{"compound": "LiY(SeO4)2", "space_group": "I-4", "method": "r2SCAN meta-GGA", "ρ_calc [g/cc]": 4.57, "energy relative to competing phases [meV per atom]": 28, "cohesive energy of the solid [eV atom⁻¹]": 4.44}
{"compound": "Co4Ga3Sn", "space_group": "R-3m", "system": "Sb-on-Sn substitution, 1 out of 4", "method": "GGA-PBEsol", "ΔE_sub [eV]": 0.32}